C$_{5}$H$_{5}$N$_{5}$ (P2$_{1}$/c, no. 14); DFT (r2SCAN); r²SCAN bandgap excluding SOC: 4.22 eV
SrCu2SiP (I4mm); DFT (r2SCAN); occupation n_3d per Cu atom: 9.7; normalized first moment of the occupied Cu 3d projected density of states about E$_{F}$: -3.44 eV; occupation n_3p per Si atom: 3.5; normalized first moment of the occupied Si 3p projected density of states about E$_{F}$: -3.24 eV; occupation n_3p per P atom: 4.3; normalized first moment of the occupied P 3p projected density of states about E$_{F}$: -3.85 eV
Na1 O6 V1 W1 (Cm, no. 8); DFT (r2SCAN); cohesive energy with SOC: 5.77 eV atom⁻¹
C$_{13}$H$_{14}$BN$_{3}$O (P1, no. 1); r2SCAN+rVV10; electron effective mass at 20° from [10$\bar{1}$]: 1.6 m_e; effective electron mass along a direction 12° from [010]: 4.7 m_e; electron effective mass at 9° from [1$\bar{1}$1]: 10 m_e